Simulation summary

Formula & Symmetry & Case & Functional & Remark & Result \\
\hline
MgNi₂O₄ & I4₁/a & (101) facet, terminated by 2 O, with Mg beneath, from the bulk band edges & HSE & - & E_vac − E_CBM 5.07 eV \\
Na₅GaGe₂ & P2₁/m & - & r²SCAN & - & Ge 4p orbital occupancy per atom 3.6; mean energy of the filled germanium 4p states measured from the valence band edge -1.30 eV \\
Rb2LiCuMg2Te4 & C222 & - & r2SCAN+rVV10 & - & calculated density 4.37 g/cm^3; atomisation energy per atom 3.15 eV/atom \\
beta-Ca2SiO4 & P21/c & - & HSE & - & computed band gap 6.65 eV \\
RbCaSbCl₆ & P312 & - & GGA-PBEsol & - & wavenumber of the lowest-lying optical phonon at the Brillouin zone centre (negative if imaginary) 31.04 1/cm; mean electronic dielectric constant ε∞ 2.956; n∞ (orientational average) 1.719; optical birefringence (extraordinary minus ordinary) -0.128 \\
LiAgSnCl6 & P-31c & - & r²SCAN & - & E above hull 8 meV per atom; atomisation energy per atom 2.97 eV/atom; calculated density 3.50 g/cm^3; heat of formation with spin-orbit effects included -1.248 eV/atom \\
TlMo₃Te₃ & P6₃/m & - & r2SCAN+rVV10 & - & volume-normalized absorption cross section of a small nanosphere in water (400–700 nm) 6.9 μm²/μm³; volume-normalized absorption cross section of a small nanosphere in water (700–1350 nm) 1.3 μm²/μm³ \\
Ti₂AuGa & P4/mmm & - & r²SCAN & - & Ti 3d partial density of states at the Fermi level per eV per Ti atom 0.87; Au 5d partial density of states at the Fermi level per eV per Au atom 0.12; Ga 4s partial density of states at the Fermi level per eV per Ga atom 0.016; Ga 4p partial density of states at the Fermi level per eV per Ga atom 0.14 \\
geikielite (MgTiO3) & R-3 & Ni on Mg's site, in the growth that favours it most & r2SCAN with HSE06 band edges & further charges may be stable & defect formation energy at the valence band maximum (q = +4) -3.83 eV; defect formation energy at the valence band maximum (q = +3) -2.93 eV; defect formation energy at the valence band maximum (q = +2) -3.15 eV; defect formation energy at the valence band maximum (q = +1) -1.57 eV; defect formation energy at the valence band maximum (q = 0) 0.07 eV; defect formation energy at the valence band maximum (q = -1) 4.64 eV \\
Au₂AgAl & I4/mmm & - & r²SCAN & - & imaginary part of the interband dielectric function at 0.5 eV 15; imaginary part of the interband dielectric function at 0.75 eV 17; imaginary part of the interband dielectric function at 1 eV 9.9; imaginary part of the interband dielectric function at 1.25 eV 5.7; imaginary part of the interband dielectric function at 1.5 eV 4.9; imaginary part of the interband dielectric function at 2 eV 11 \\
Ga4N3As & Pmm2 & - & MS0 & - & enthalpy of formation -0.24 eV/atom \\
Zn₃InSb₃ & R3̄ & - & r2SCAN+rVV10 & - & electric field gradient Vzz at Zn -1.69 ×10²¹ V/m²; asymmetry parameter of the electric field gradient at Zn 0.61; magnitude of CQ(Zn) 4.99 MHz; Zn NQR frequency ν_NQR (highest line) 1.41 MHz; electric field gradient Vzz at In 0.19 ×10²¹ V/m²; asymmetry parameter of the electric field gradient at In 0.00 \\